{"formula": "FeMn2Sn2", "sg": "Pnma, No. 62", "xc": "PBE", "unit cell volume [Å³]": 331.0, "number of formula units Z": 4}